Q: What does MACE-MPA-0 (machine-learned potential) give for ScTiSnN in P63mc, No. 186?
A: The shear modulus (VRH average) is 72.87 GPa, the polycrystalline Young's modulus (Hill) is 178.3 GPa, the elastic tensor component C11 is 204.4 GPa, the elastic tensor component C12 is 67.20 GPa, the elastic tensor component C13 is 52.65 GPa and the elastic tensor component C33 is 214.3 GPa.

Q: What does r²SCAN+U give for NbVO4 in C2/c, No. 15?
A: The bulk modulus B_0 is 182 GPa.

Task: estimate the DFT-r2SCAN result for Rb2NaInO3 in Cmme.
Answer: ΔE_hull 26 meV atom⁻¹, atomisation energy per atom 3.48 eV atom⁻¹ and volumetric mass density 4.37 g/cm3

Q: What does r²SCAN with HSE06 band edges give for lithium on the calcium site (LiCa) in CaMg2As2 in P-3m1, No. 164 (in the growth limit that most favours this defect)?
A: The midgap formation energy is 0.20 eV.

Q: What does r²SCAN + SOC give for Sc3FeCo2 in P4/mmm, No. 123?
A: The spin magnetization is 0.30 T.

Task: estimate the DFT-r2SCAN result for a neutral missing calcium atom (VCa) in CaGe2O5 in Pbam, No. 55 (Ca-rich chemical potentials).
Answer: net moment change 0.0 Bohr magnetons

Q: What does r²SCAN+rVV10 give for BaBi3 in Pm-3m, No. 221?
A: The EFG V_zz (Ba) is 0.00 ×10²¹ V/m², the EFG V_zz (Bi) is 61.0 ×10²¹ V/m², the η_Q(Bi) is 0.00, the size of the Bi NMR quadrupolar coupling C_Q is 623 MHz and the highest Bi NQR frequency is 104 MHz.

Q: What does GLLB-SC give for Mg4SSe3 in Pm-3m (at 6 GPa)?
A: The computed E_gap is 4.19 eV.

Task: estimate the DFT-r2SCAN result for Sr2RuRhSi2 in P-4m2.
Answer: cell volume per atom 24.8 Å^3/atom

Q: What does r²SCAN+U+rVV10 give for CsTmMnCl6 in P312, No. 149?
A: The net moment of the non-4f electrons is 5 μB per formula unit and the magnetisation excluding the 4f contribution is 0.20 T.

Task: estimate the DFT-HSE06 result for Mn2Ti3O8 in P4332, No. 212.
Answer: computed E_gap 3.91 eV

Q: What does DFT-r2SCAN give for PtCu5Zn6 in Cmmm, No. 65?
A: The N_5d(E_F) of Pt in states/(eV·Pt atom) is 0.23, the N_3d(E_F) of Cu in states/(eV·Cu atom) is 0.077 and the N_3d(E_F) of Zn in states/(eV·Zn atom) is 0.007.

Task: estimate the DFT-HSE06 result for Ba4MgGe2N6 in Fddd, No. 70.
Answer: computed E_gap 2.82 eV

Task: estimate the DFT-r2SCAN result for Hf8RuTe6 in Pmmn, No. 59.
Answer: EFG V_zz (Ru) 10.4 ×10²¹ V/m², η_Q(Ru) 0.11, size of the Ru NMR quadrupolar coupling C_Q 116 MHz and highest Ru NQR frequency 34.8 MHz

Q: What does DFT-r2SCAN give for RaGeF6 in R-3, No. 148?
A: The EFG V_zz (Ra) is 5.45 ×10²¹ V/m², the η_Q(Ra) is 0.00, the EFG V_zz (Ge) is -1.01 ×10²¹ V/m², the η_Q(Ge) is 0.00, the size of the Ge NMR quadrupolar coupling C_Q is 4.80 MHz and the highest Ge NQR frequency is 0.801 MHz.

Task: estimate the DFT-HSE06 result for ThPo2 in P-3m1, No. 164.
Answer: computed E_gap 1.43 eV

Q: What does DFT-r2SCAN give for ZrTa3B4 in Pmm2, No. 25?
A: The ratio of absorption cross-section to particle volume for a small sphere suspended in water at wavelengths of 400 to 700 nm is 14 μm²/μm³ and the ratio of absorption cross-section to particle volume for a small sphere suspended in water at wavelengths of 700 to 1350 nm is 4.6 μm²/μm³.

Task: estimate the DFT-HSE06 result for InBiS2 in P2/c, No. 13.
Answer: computed E_gap 0.00 eV

Q: What does DFT-r2SCAN give for Cr6TcOs in Pm-3, No. 200?
A: The rigidity modulus is 108 GPa and the tensile modulus is 272 GPa.

Q: What does r²SCAN+rVV10 give for Y5GaTe5 in C2/m, No. 12?
A: The C46 is 0.1 GPa.

Q: What does DFT-r2SCAN give for TlPO3 (thallium metaphosphate) in P-421c, No. 114?
A: The NN P–O separation is 1.49 Å and the NN Tl–O separation is 2.67 Å.

Task: estimate the DFT-PBEsol result for NbRu2RhAl2 in P4mm, No. 99.
Answer: density of electronic states g(E) within roughly 0.2 eV on either side of the Fermi level 0.498 states/eV per atom

Task: estimate the r²SCAN+rVV10 shifted to the HSE06 gap result for C12H14N2O10U in P-1.
Answer: direct-transition absorption onset at α = 1 × 10⁴ cm⁻¹ 3.80 eV, computed absorption onset energy minus bandgap 0.02 eV, direct-transition absorption onset at α = 10 × 10⁴ cm⁻¹ 4.44 eV, α at 589 nm (direct transitions only) 0.00 per μm and theoretical maximum power conversion efficiency of a 0.5 μm thick solar cell from direct absorption 0.2 %

Q: What does r²SCAN+rVV10 shifted to the HSE06 gap give for Sr(BF4)2 (strontium tetrafluoroborate) in P-3m1, No. 164?
A: The static refractive index n(0) is 1.37, the ε_inf is 1.88, the n(589 nm) is 1.37, the Δn(λ → ∞) is 0.001, the refractive-index anisotropy at 589 nm is 0.001 and the V_d is 150.

Task: estimate the Stillinger-Weber (force field) result for Cd5Se4Te in R3m.
Answer: elastic tensor component C44 25.97 GPa, ν_VRH 0.268, polycrystalline longitudinal sound velocity 3.876 km s⁻¹, S-wave velocity of the polycrystalline material 2.183 km s⁻¹ and θ_D from elastic constants 235.7 K

Task: estimate the DFT-r2SCAN result for CsRb2KAu4 in R-3m, No. 166.
Answer: ΔE_hull 30 meV atom⁻¹, atomisation energy per atom 2.40 eV atom⁻¹, volumetric mass density 6.79 g/cm3 and formation enthalpy with spin-orbit coupling -0.248 eV atom⁻¹

Task: estimate the DFT-r2SCAN result for Sr2MnRh4As3 in P-4m2.
Answer: cell volume per atom 18.5 Å^3/atom

Task: estimate the r²SCAN+U result for BaCoNbO5 in C2/c, No. 15.
Answer: average electron effective mass 16.00 m₀

Q: What does SCAN+rVV10 give for Hf4TiBN4 in I4/m, No. 87?
A: The cell volume per atom is 11.4 Å^3/atom.

Q: What does DFT-r2SCAN give for Cu5Zn2 in C2/c?
A: The NN Cu–Zn separation is 2.52 Å.

Task: estimate the DFT-r2SCAN result for Sr2In2O5 in C2/m.
Answer: m* of holes at 3° from the c-axis 0.95 m₀, hole effective mass along b 2.3 m₀ and hole effective mass at 3° from the normal to the bc plane 7.2 m₀

Q: What does r²SCAN+rVV10 give for P63/mmc Zr(0001) on F-43m NiMnSb(111)?
A: The interface separation energy is 3.33 J m⁻², the shortest nearest-neighbour distance across the interface is 2.54 Å and the contact potential difference V_CPD is 0.61 eV.